Calculated properties

According to PET-OMat-S (machine-learned potential), CoRu8 (C2/m, no. 12) has a volume of the unit cell of 242.5 Å³ and a number of formula units Z of 2.

According to PBE, FeN (P6_3/mmc, no. 194) has a cell volume of 32.33 Å³ and a number of atoms in the cell of 4.

According to revPBE, Ni31Si12 (P321, no. 150) has a cell volume V (Z = 1) of 482.5 Å³ and a volume per atom of 11.22 Å³.

At the PBEsol level, ScBa2BiO6 (P4/mmm) shows a volume of the unit cell of 147.9 Å³ and a number of formula units Z of 1.

According to SevenNet-l3i5 (machine-learned potential), CaNiSn (P4/nmm) has a volume of the unit cell (6 atoms) of 137.6 Å³.

According to PBE, Hg2ZnS3 (P3m1, no. 156) has a unit cell volume of 147.7 Å³, a number of formula units Z of 1 and a volume per atom of 24.62 Å³.

According to r²SCAN, Ti4RhAg (P4/mmm, no. 123) has a unit cell volume (6 atoms) of 97.43 Å³.

According to r²SCAN, Ba2Sr3Ca2 (C2/m, no. 12) has a volume of the conventional unit cell (Z = 2) of 771.5 Å³.

At the PBEsol level, YHfPt6 (P4/mmm) shows a volume of the unit cell (Z = 1) of 130.2 Å³ and a volume per atom of 16.28 Å³.

According to PBEsol, InAl3P2SbAs (Cm, no. 8) has a volume of the unit cell of 387.2 Å³ and a number of formula units Z of 2.

At the MS0 level, HgMg3TeSe3 (R3m) shows a unit cell volume (hexagonal axes) of 688.1 Å³ and a number of formula units Z of 3.

At the r²SCAN level, MgAg2Au3 (Cmmm, no. 65) shows a volume of the conventional unit cell (Z = 2) of 208.0 Å³ and a volume per atom of 17.33 Å³.